Computed values

According to DFT-r2SCAN, Ti₂Ni₉In (P4/mmm, no. 123) has a G-modulus of 93.2 GPa, a tensile modulus of 242 GPa, a ν of 0.30, a crystallographic density D_x of 8.68 g/cm3, a bulk modulus (K) of 199 GPa and an A^U of 0.79.
At the r²SCAN+rVV10 level, SrCaMgBi₂ (Cmc2₁, no. 36) shows a G-modulus of 23.9 GPa, a tensile modulus of 58.3 GPa, a ν of 0.22, a crystallographic density D_x of 5.81 g/cm3, a bulk modulus (K) of 33.2 GPa and an A^U of 0.54.
According to r²SCAN+rVV10, CuTeSeCl (P2₁/c, no. 14) has a G-modulus of 12.5 GPa, a tensile modulus of 31.9 GPa, a ν of 0.27, a crystallographic density D_x of 5.08 g/cm3, a bulk modulus (K) of 20.9 GPa and an A^U of 1.8.
According to DFT-r2SCAN, Sc₅O₅N (C2/m, no. 12) has a G-modulus of 117 GPa, a tensile modulus of 288 GPa, a ν of 0.23, a crystallographic density D_x of 4.14 g/cm3, a bulk modulus (K) of 179 GPa and an A^U of 0.14.
According to DFT-r2SCAN, Y3PdPt2InSn2 (Amm2) has a G-modulus of 47.8 GPa, a tensile modulus of 125 GPa, a ν of 0.31, a crystallographic density D_x of 9.53 g/cm3, a bulk modulus (K) of 110 GPa and an A^U of 1.1.
At the DFT-r2SCAN level, V₅GaC₂ (Immm, no. 71) shows a G-modulus of 114 GPa, a tensile modulus of 294 GPa, a ν of 0.29, a crystallographic density D_x of 6.39 g/cm3, a bulk modulus (K) of 230 GPa and an A^U of 0.29.
At the DFT-r2SCAN level, Sc2Zr2Ag (I4/mmm) shows a G-modulus of 29.9 GPa, a tensile modulus of 79.8 GPa, a ν of 0.34, a crystallographic density D_x of 5.71 g/cm3, a bulk modulus (K) of 80.7 GPa and an A^U of 2.0.
At the r²SCAN+U+rVV10 level, VOBr (Pmmn) shows a G-modulus of 28.0 GPa, a tensile modulus of 69.4 GPa, a ν of 0.24, a crystallographic density D_x of 4.51 g/cm3, a bulk modulus (K) of 32.9 GPa and an A^U of 3.9. When it is measured, the density is 4.53 g/cm³ (X-ray density).
At the DFT-r2SCAN level, Ni₆GaSb (P4/mmm, no. 123) shows a G-modulus of 87.7 GPa, a tensile modulus of 229 GPa, a ν of 0.31, a crystallographic density D_x of 9.57 g/cm3, a bulk modulus (K) of 196 GPa and an A^U of 0.42.
At the r²SCAN+rVV10 level, wurtzite-stannite Ag₂HgSnS₄ shows a G-modulus of 12 GPa and a tensile modulus of 34 GPa.
At the r²SCAN+U level, MnGaO₃ (Cmcm, no. 63) shows a G-modulus of 79.3 GPa, a tensile modulus of 208 GPa, a ν of 0.31, a crystallographic density D_x of 5.46 g/cm3, a bulk modulus (K) of 183 GPa and an A^U of 0.62.
At the DFT-r2SCAN level, Ti₈Nb₂Os (C2/m, no. 12) shows a G-modulus of 46 GPa and a tensile modulus of 123 GPa.